{"formula": "rhombohedral Pb2TeI2", "sg": "R-3m", "case": "scheme: MBD-FI, parts: layers", "xc": "HSE06 without dispersion (on r2SCAN+rVV10's structures)", "E_exf (HSE06, no dispersion) [meV/Å²]": -0.9}